formula  symmetry  case  method  remark  result
I41/amd TiO2(112) on I4mm BaSrTi2O6(110) [perovskite (100)]  -  -  r2SCAN+rVV10 with HSE06 band edges  -  hole barrier from TiO2 into BaSrTi2O6 -0.29 eV; electron barrier from BaSrTi2O6 into TiO2 0.00 eV
trigonal Mn2Co3Si  #164  -  r2SCAN  -  formation energy per atom -0.37 eV/atom
Ba3Sc2O5Te  P4/mmm  -  r2SCAN  -  ΔE_hull 0.0 meV/atom; atomisation energy per atom 6.00 eV/atom; mass per unit volume 5.62 g cm⁻³; E_form (SOC) -3.210 eV/atom
In2Si2O7  C2/m  -  r2SCAN  -  main Raman peak position 177 1/cm; strongest Raman peak area as % of total spectral area 22; scattering efficiency per unit path length and solid angle of the strongest Raman peak 15 ×10⁻⁹ per cm per sr; Raman scattering efficiency dS/dΩ summed over all modes 70 ×10⁻⁹ per cm per sr; orientationally averaged clamped-ion permittivity 3.23
Ag2GaAlSe4  I-4  (101) surface, ending in Ag over Se, Ag, Se and Al, from the bulk band edges  r2SCAN+rVV10  -  E_vac − E_CBM 4.36 eV
monoclinic Ba3AgSn3  #12  -  r2SCAN  -  plasma frequency ω_p 1.78 eV; square root of the mean-square Fermi velocity 3.34 ×10⁵ m/s; interconnect figure of merit ρλ 56.6 ×10⁻¹⁶ Ω m²; minimum plasma energy ħω_p 1.17 eV; largest principal value of ω_p 2.34 eV; ρλ product along the best axis 38.0 ×10⁻¹⁶ Ω m²
orthorhombic barium dihydride  #62  -  r2SCAN  -  pressure derivative of the band gap -55.4 meV/GPa; calculated dE_g/d ln V 1.70 eV; calculated logarithmic volume derivative of the minimum direct bandgap 0.88 eV; bulk modulus −V(∂P/∂V) 30.7 GPa
RbTl2PbBr5  Immm  -  r2SCAN+rVV10  -  first-neighbor distance r(Pb–Br) 2.84 angstrom; first-neighbor distance r(Tl–Br) 3.15 angstrom; first-neighbor distance r(Rb–Br) 3.93 angstrom
orthorhombic MgTa3O8  #71  -  r2SCAN, for the best-conducting or the mean polarisation  -  lowest plasmon energy (best-conducting or mean polarization) 1.17 eV
tetragonal SrAgSn3  #107  -  r2SCAN  -  principal component of the electric field gradient at the strontium site 0.63 ×10²¹ V/m²; asymmetry parameter η of the Sr EFG tensor 0.00; Sr quadrupolar coupling constant C_Q (absolute value) 4.66 MHz; Sr NQR frequency ν_NQR (highest line) 0.777 MHz; principal component of the electric field gradient at the silver site -2.25 ×10²¹ V/m²; asymmetry parameter η of the Ag EFG tensor 0.00
orthorhombic Y3Pd3Zn8  #71  -  r2SCAN  -  avg. Bader charge (Y) 1.70 e; avg. Bader charge (Pd) -0.88 e; avg. Bader charge (Zn) -0.31 e
Mg4Zn3O7  R-3m  -3% biaxial strain in the (0001) plane  r2SCAN  -  V/N 9.1 A^3/atom
LiHI3  P-1  -  r2SCAN+rVV10 shifted to the HSE06 gap  -  RI at 589 nm (vibration direction 34° from a) 1.87; 589 nm refractive index for polarization 45° off the c-axis 2.15; refractive index at 589 nm for light polarized at 44° to b 3.04
trigonal SrGeTeO6  #149  native Te interstitial (Te(i))  r2SCAN with HSE06 band edges  further charges may be stable  ε(+4/+3) − E_v 2.02 eV; E_c − ε(+4/+3) 3.11 eV; ε(+3/+2) − E_v 2.24 eV; E_c − ε(+3/+2) 2.89 eV; ε(+2/+1) − E_v 3.08 eV; E_c − ε(+2/+1) 2.05 eV
orthorhombic CsLaHgS3  #63  -  r2SCAN+rVV10  -  first-neighbor distance r(Hg–S) 2.48 angstrom; first-neighbor distance r(La–S) 2.90 angstrom; first-neighbor distance r(Cs–S) 3.50 angstrom
Y3Mg3PdCuAu  P-6  -  r2SCAN  -  total DOS at the Fermi energy calculated with SOC 0.75 per eV per atom
vertical BiTeBr/BiI3 heterostructure of monolayers  -  -  r2SCAN+rVV10  -  interlayer adhesion energy 8.69 meV/Å^2; interlayer spacing 3.605 angstrom
monoclinic Cu3ZnTi24Se48I  #6  -  r2SCAN+rVV10  -  formation energy per atom -1.21 eV/atom
Ba2CuTeO6  C2/m  -  r2SCAN  -  ΔE_hull 0.0 meV/atom; atomisation energy per atom 4.73 eV/atom; mass per unit volume 6.57 g cm⁻³; E_form (SOC) -1.998 eV/atom
tetragonal Sr2Ca2As2S  #139  -  HSE06  -  softest optical mode frequency at q = 0 (negative if unstable) -29.00 1/cm
tetragonal CaAg2SnS4  #121  free holes  HSE06 with spin–orbit coupling  -  peak relaxation-time-normalized power factor at room temperature 21 ×10¹⁰ W/(m K² s); peak relaxation-time-normalized power factor at 600 K 50 ×10¹⁰ W/(m K² s); peak relaxation-time-normalized power factor at 900 K 65 ×10¹⁰ W/(m K² s)
rhombohedral KHf3N4  #166  -  r2SCAN  -  V/N 13.3 A^3/atom
K4Au2IBr  P2/m  -  r2SCAN with spin–orbit coupling  -  spin-orbit-induced spin splitting in the valence band 0.00 meV; linear-in-k valence-band spin-splitting parameter 0.00 eV Å; conduction band spin-splitting energy 0.00 meV; SOC-induced spin-splitting parameter α (conduction band) 0.00 eV Å
orthorhombic PtCu5Al6  #71  -  r2SCAN  -  total DOS at the Fermi energy calculated with SOC 0.21 per eV per atom; E_coh (SOC) 4.19 eV/atom